1. Cs$_2$HgH$_2$Br$_6$ [C2/m, No. 12]: r²SCAN+rVV10 shifted to the HSE06 gap real part of the refractive index at 589 nm with the electric field 53° off the a axis 1.79, index of refraction along b at a wavelength of 589 nm 1.96, refractive index at 589 nm at 15° to the c axis 1.97
2. YAgSn2Se4 [P2/m]: r²SCAN+rVV10 shifted to the HSE06 gap real part of the refractive index at 589 nm with the electric field 9° off the a axis 4.63, RI at 589 nm (close to the ab-plane normal) 4.96, index of refraction along b at a wavelength of 589 nm 5.04
3. neodymium zinc manganese oxide Nd$_2$ZnMnO$_6$ [C2/m, No. 12]: r²SCAN+U shifted to the HSE06 gap real part of the refractive index at 589 nm with the electric field 38° off the a axis 2.35, RI at 589 nm (vibration direction 12° from b) 2.36, RI at 589 nm (along c) 2.41
4. C$_{12}$H$_{20}$Cl$_2$N$_2$O$_2$Pd [P2$_1$, No. 4]: r²SCAN+rVV10 shifted to the HSE06 gap index of refraction along b at a wavelength of 589 nm 1.67, real part of the refractive index at 589 nm with the electric field 41° off the a axis 1.76, refractive index at 589 nm at 26° to the c axis 1.81
5. BiMgGa2O6 [C2/c]: r²SCAN shifted to the HSE06 gap real part of the refractive index at 589 nm with the electric field 28° off the a axis 1.96, refractive index at 589 nm at 19° to the c axis 2.46, index of refraction along b at a wavelength of 589 nm 2.49
6. thallium uranium tin sulfide Tl$_3$USn$_2$S$_6$ [C2/m, No. 12]: r²SCAN+rVV10 shifted to the HSE06 gap RI at 589 nm (along c) 3.50, index of refraction for 589 nm light polarized perpendicular to the bc-plane 3.67, index of refraction along b at a wavelength of 589 nm 3.73
7. silver indium hafnium sulfide AgInHfS$_3$ [Cmcm, No. 63]: r²SCAN shifted to the HSE06 gap a-axis refractive index at 589 nm 3.31, index of refraction along b at a wavelength of 589 nm 3.87, RI at 589 nm (along c) 3.59
8. CrMoO4F [P4/nmm]: r²SCAN+U shifted to the HSE06 gap n$_o$(589 nm) 2.18, RI at 589 nm (along c) 1.95
9. ordered KNaPS$_3$ [C2/m, No. 12]: r²SCAN+rVV10 shifted to the HSE06 gap refractive index at 589 nm normal to the ab plane 1.95, a-axis refractive index at 589 nm 2.07, index of refraction along b at a wavelength of 589 nm 2.09
10. barium uranium oxide Ba$_2$UO$_5$ [C2/c, No. 15]: r²SCAN shifted to the HSE06 gap RI at 589 nm (along c) 1.93, index of refraction along b at a wavelength of 589 nm 1.98, index of refraction for 589 nm light polarized perpendicular to the bc-plane 2.01
11. Ho$_2$GeI$_2$ [R$\bar{3}$m, No. 166]: r²SCAN+rVV10 shifted to the HSE06 gap n$_o$(589 nm) 2.77, RI at 589 nm (along c) 3.24
12. C8H3BrS3 [P21/c]: r²SCAN+rVV10 shifted to the HSE06 gap index of refraction along b at a wavelength of 589 nm 1.80, n (λ = 589 nm, E nearly ⊥ bc) 2.16, refractive index at 589 nm at 4° to the c axis 2.34
13. Ba$_3$OSe$_2$ [C2/c, No. 15]: r²SCAN+rVV10 shifted to the HSE06 gap index of refraction along b at a wavelength of 589 nm 2.20, a-axis refractive index at 589 nm 2.21, refractive index at 589 nm normal to the ab plane 2.23
14. indium thorium tin telluride In$_2$ThSnTe$_4$ [P2/m, No. 10]: r²SCAN+rVV10 shifted to the HSE06 gap refractive index at 589 nm at 42° to the c axis 4.36, index of refraction along b at a wavelength of 589 nm 4.51, real part of the refractive index at 589 nm with the electric field 24° off the a axis 5.19
15. TlPb2TaO6 [C2/m]: r²SCAN shifted to the HSE06 gap index of refraction along b at a wavelength of 589 nm 2.50, refractive index at 589 nm at 3° to the c axis 2.53, n (λ = 589 nm, E nearly ⊥ bc) 2.58